DFT results

Nb2Ru3Ga (P4/mmm) by DFT (r2SCAN) -> interband ε2 (0.5 eV) 43, interband ε2 (0.75 eV) 33, interband ε2 (1 eV) 29, interband ε2 (1.25 eV) 25, interband ε2 (1.5 eV) 26, interband ε2 (2 eV) 30
NaLiBrCl (P6<sub>3</sub>mc, no. 186) by r2SCAN+rVV10 shifted to the HSE06 gap -> onset of direct absorption at 1 per μm 6.27 eV, calculated onset above band gap 0.02 eV, onset of direct absorption at 10 per μm 6.87 eV, direct absorption at 589 nm 0.00 per μm, efficiency of an ideal solar cell 0.5 μm thick by direct absorption 0.0 %
HfCrAl (Amm2, no. 38) by DFT (r2SCAN) -> bulk modulus 114 GPa
Sr<sub>2</sub>GaSbTe<sub>5</sub> (Cmc2<sub>1</sub>, no. 36) by r2SCAN+rVV10 -> elastic constant (C44) 16.1 GPa, elastic constant (C55) 32.4 GPa, elastic constant (C66) 20.2 GPa
VMoSiC<sub>3</sub> (P3m1, no. 156) by mBEEF -> formation energy 0.21 eV per atom
Ba<sub>2</sub>BiInS<sub>5</sub> (Cmc2<sub>1</sub>, no. 36), barium vacancy, Wyckoff position 4a (0, 0.13, 0.37) by r2SCAN+rVV10 with HSE06 band edges (remark: further charges may be stable) -> transition level above valence band (+2/-2) 0.68 eV, transition level below conduction band (+2/-2) 1.60 eV
Ni<sub>7</sub>Rh (Fm-3m, no. 225) by r2SCAN + SOC -> spin magnetisation 0.83 T
Ca2RhCuGa (Imm2), at 1 GPa by r2SCAN+SOC -> density of states within about 0.2 eV of the Fermi level 0.472 states/eV per atom
film of tetragonal MgH<sub>2</sub>(100) on cubic CrN(100) by r2SCAN+rVV10 -> work of separation 1.87 J/m², shortest distance across 1.74 Å, interface dipole -0.550 eV
TiWS3Se (P3m1) by r2SCAN+D3(BJ) -> lowest optical phonon at the zone centre (negative if imaginary) 28.78 cm⁻¹
Pb<sub>3</sub>Ho<sub>2</sub>Sn<sub>3</sub>S<sub>12</sub> (Pmc2<sub>1</sub>, no. 26) by DFT (r2SCAN) -> mean Bader basin volume (Pb) 23.3 Å³, mean Bader basin volume (Ho) 15.4 Å³, mean Bader basin volume (Sn) 15.2 Å³, mean Bader basin volume (S) 26.2 Å³
MgZnSi<sub>2</sub>As<sub>4</sub> (I-4, no. 82) by DFT (r2SCAN) -> static dielectric constant 11.9
SrGa2O4 (P21/c) by r2SCAN with HSE06 band edges -> n type limit below conduction band -0.24 eV
alpha-Mg2V2O7 (P21/c) by DFT (r2SCAN) -> electron mass (along c) 27 m_e, electron mass (along b) 29 m_e
NdBi<sub>2</sub>O<sub>4</sub>Br (P4/mmm, no. 123) by DFT (r2SCAN) -> highest polar longitudinal frequency 522 cm-1
UAu2Si2 (P4/nmm) by DFT-PBEsol (remark: not the ground state) -> formation energy -0.18 eV per atom
Ba<sub>2</sub>V<sub>2</sub>Se<sub>2</sub>OF<sub>2</sub> (I4/mmm, no. 139) by DFT (LDA) (remark: not the ground state) -> spin polarisation near the Fermi level 23.53 %
ZnAlAsS (R3m, no. 160), interstitial hydrogen, Δμ at the growth limit of lowest defect ΔH<sub>f</sub> by r2SCAN with HSE06 band edges -> formation energy with Fermi level in mid gap 2.17 eV
LiN3 (C2/m), O on N's site, site 4i at 0.38 0 0.26, in equilibrium with the phases into which the crystal would decompose by r2SCAN with HSE06 band edges -> formation energy with Fermi level at valence band top (charge +1) 1.89 eV, formation energy with Fermi level at valence band top (charge 0) 3.67 eV, formation energy with Fermi level at valence band top (charge -1) 5.97 eV, formation energy with Fermi level at valence band top (charge -2) 10.60 eV, formation energy with Fermi level at valence band top (charge -3) 15.99 eV
Ti2FeIr (P4/mmm) by vdW-DF2 -> calculated band gap 0.00 eV
ZnGa<sub>3</sub>Al<sub>2</sub>As<sub>6</sub> (10-10) surface (P31m, no. 157) by DFT (r2SCAN) -> surface energy 0.67 J/m²
VFeAs2 (Pmn2_1) by DFT (r2SCAN) -> states at the Fermi level per eV per atom of its element (V 3d) 0.28, states at the Fermi level per eV per atom of its element (Fe 3d) 0.52, states at the Fermi level per eV per atom of its element (As 4s) 0.008, states at the Fermi level per eV per atom of its element (As 4p) 0.067
B2 CsF by r2SCAN shifted to the HSE06 gap -> refractive index at long wavelengths 1.58, electronic permittivity 2.51, refractive index at 589 nm 1.60, Abbe number 76, onset of direct absorption at 1 per μm 8.28 eV, calculated onset above band gap 0.29 eV [measured: CsF (Fm-3m): refractive index 1.506 (at 300 nm), electronic permittivity 2.16]
Cs<sub>3</sub>AcAs<sub>2</sub>O<sub>6</sub> (P-3m1, no. 164) by hybrid DFT (HSE06) -> calculated least direct gap 4.63 eV, calculated band gap with spin-orbit coupling 4.53 eV, calculated least direct gap with spin-orbit coupling 4.61 eV
SrCa2FeH8 (P-3m1) by DFT (r2SCAN) -> mean Bader charge (Sr) 1.55 e, mean Bader charge (Ca) 1.46 e, mean Bader charge (Fe) 0.35 e, mean Bader charge (H) -0.60 e
BaCu(CO3)F2 (P63/m), at 300 K by DFT (r2SCAN) -> frequency below which heat is carried in 100 nm grains (50%) 58 cm-1, frequency below which heat is carried in 100 nm grains (90%) 239 cm-1
Ca2ScTaO6 (Fm-3m) by DFT (r2SCAN) (remark: doubtful) -> hole mass (harmonic mean over directions) 1.280 m_e
La<sub>3</sub>In<sub>2</sub>Ga (P-3m1, no. 164) by hybrid DFT (HSE06) -> bulk modulus 53 GPa
ZrFePt2 (C2/m) by r2SCAN+rVV10 -> calculated band gap 0.00 eV
Fe<sub>2</sub>Ni (Cmcm, no. 63) by PET-OMat-S (machine-learned potential) -> formation energy 0.01 eV per atom
warwickite-type MgScO(BO<sub>3</sub>), T/K = 300 by DFT (r2SCAN) -> frequency below which heat is carried (50%) 92 cm-1, frequency below which heat is carried (90%) 282 cm-1
BaFe<sub>3</sub>(CO<sub>3</sub>)<sub>4</sub> (R3, no. 146) by r2SCAN+U (remark: has imaginary modes) -> most imaginary phonon frequency -185 cm-1, highest phonon frequency 1593 cm-1, highest longitudinal phonon frequency at gamma 1593 cm-1